At the PBEsol level, Rh₂Co₂Hg₂AlGa (P4̄m2) shows a magnetic moment of 0.1 μ_B/atom.
At the r²SCAN+U+rVV10 level, K₄Ti₄OBr₁₂ (C2/m) shows an average atomic basin volume of potassium from Bader analysis of 22.1 Å³, an average atomic basin volume of titanium from Bader analysis of 10.6 Å³, an average atomic basin volume of oxygen from Bader analysis of 13.4 Å³ and an average atomic basin volume of bromine from Bader analysis of 37.8 Å³.
According to r2SCAN, RbZnBe3F9 (P-6c2) has a highest longitudinal-optic (LO) polar mode frequency of 984 cm^-1.
According to r2SCAN, Li4B3C5 (Pmm2) has an electron-phonon resistivity at 300 K of 10 uOhm cm.
At the r2SCAN level, a chemically disordered alloy of SrSn₀.₁₂₅Hf₀.₈₇₅O₃ (I4/mcm) (remark: The cell didn't keep the structure that is given, since the atoms of one kind of site moved 0.33 Å together, so its values are those of a distorted form) shows a formation enthalpy of -3.5 eV per atom.
According to r²SCAN shifted to the HSE06 gap, Ag(AsF6)F (Imma) has a real part of the refractive index for E ∥ a at 589 nm of 2.15, a refractive index at 589 nm for light polarized along b of 1.46 and a nc(589 nm) of 1.47.
According to r2SCAN, Sc₂ZrIr₂ (P3̄m1) has a plasma frequency ωp of 4.35 eV, a Fermi velocity vF (rms) of 5.27 ×10⁵ m/s, an interconnect figure of merit ρλ of 14.1 ×10⁻¹⁶ Ω m², a smallest intraband plasma frequency of 4.31 eV, a highest plasma frequency ωp in any direction of 4.41 eV and a resistivity scaling figure of merit ρλ for the best axis of 13.7 ×10⁻¹⁶ Ω m².
At the r²SCAN shifted to the HSE06 gap level, CaLuIO₆ (P3̄1c) shows an optical absorption edge at 1 μm⁻¹ (direct transitions only) of 4.97 eV, a theoretical E_onset − Eg of 0.39 eV, an optical absorption edge at 10 μm⁻¹ (direct transitions only) of 5.46 eV, a coefficient of direct absorption for 589 nm light of 0.00 per μm and a maximum theoretical PV efficiency for a 0.5-micrometer-thick absorber (direct absorption only) of 0.0 %.
At the r2SCAN level, TiNb₂Ge (Cmcm) shows a Ti 3d contribution to N(EF) in states per eV per Ti atom of 1.05, a Nb 4d contribution to N(EF) in states per eV per Nb atom of 0.58, a Ge 4s contribution to N(EF) in states per eV per Ge atom of 0.008 and a Ge 4p contribution to N(EF) in states per eV per Ge atom of 0.11.
According to r2SCAN, Sr₉Ge₃N₂ (P3̄m1) has a magnetic moment of 0.1 μ_B/atom.
At the r²SCAN+U level, MgV2O6 (P-1) shows a magnetic moment of 0.0 μ_B/atom.
According to r2SCAN, V_Zn[0] (site 1 of 5) in MgZn₅S₂Se₄ (Cm) (supercell of 24 atoms) (remark: doubtful: the moment doesn't fit the electron count, so bands are partly filled on this k-mesh) has a total spin moment per cell of 1.444 μB and a maximum local spin moment of 0.267 μB.
At the HSE06 level, Sr₂YPaN₄ (P2/m) shows a theoretical E_gap of 1.8 eV.
According to r²SCAN+rVV10, RaPdCl₆ (R3̄m) has a theoretical minimum direct band gap of 0.872 eV.
According to HSEsol, EuZn3In (I4mm) has a density of states within about 0.2 eV of the Fermi energy of 0.406 states/eV per atom, an electron spin polarization in an energy window around EF of -0.40 % and a maximum local spin moment of 7.000 μB.
According to r2SCAN, KLiTiN₂ (C2/m) has a formation enthalpy of -1.1 eV per atom.
At the r2SCAN level, Y₂CoRhZn (Imm2) shows a ρλ along the worst axis of 30.4 ×10⁻¹⁶ Ω m².
At the r2SCAN level, MgCdTe₂ (Cm) shows a V/N of 35 Å3/atom.
According to r2SCAN, InS (Pnnm) has a hole Fröhlich polaron binding energy of 29 meV and a Fröhlich binding energy for electrons of 24 meV.
At the r²SCAN+rVV10 level, bcc Li (100) on a fcc Pb (100) substrate, coincidence cell 2 shows an ideal work of separation of 1.26 J m-2, a shortest interatomic distance across the interface of 2.82 Å and a V_CPD of -0.927 eV.
At the r2SCAN level, Y₃Co₂Ga₉ (Immm) shows an elastic tensor component C11 of 195 GPa, an elastic tensor component C12 of 70.7 GPa, an elastic tensor component C13 of 49.6 GPa, an elastic tensor component C22 of 151 GPa, an elastic tensor component C23 of 52.9 GPa and an elastic tensor component C33 of 176 GPa.
According to r²SCAN shifted to the HSE06 gap, LaCrSe₃ (Pnma) has a theoretical E_onset − Eg of 0.71 eV, an optical absorption edge at 10 μm⁻¹ (direct transitions only) of 1.65 eV, a coefficient of direct absorption for 589 nm light of 19 per μm and a maximum theoretical PV efficiency for a 0.5-micrometer-thick absorber (direct absorption only) of 12.0 %.
At the revPBE level, Mg₄₈Si₃₄O₈₅(OH)₆₂ (Pm) shows a theoretical minimum direct band gap of 4.45 eV.
According to r²SCAN+rVV10, RaPo (Fm3̄m) has a formation enthalpy of -1.8 eV per atom.